Simulation summary

Formula & Space group & Functional & Remark & Bulk modulus divided by modulus of rigidity & Longitudinal acoustic velocity [km s⁻¹] & Transverse acoustic velocity [km s⁻¹] & Average acoustic velocity [km s⁻¹] & θ$_D$ [K] & κ$_{min}$ [W/mK] \\
\hline
Ni2Pt2Cu3 & C2/m & DFT (r2SCAN) & metallic, and in good metals electrons carry most of the heat & 2.85 & 4.72 & 2.31 & 2.59 & 333 & 0.97 \\
monoclinic CuCa$_2$Si & #11 & DFT (r2SCAN) & metallic, and in good metals electrons carry most of the heat & 1.59 & 5.15 & 3.01 & 3.34 & 344 & 0.74 \\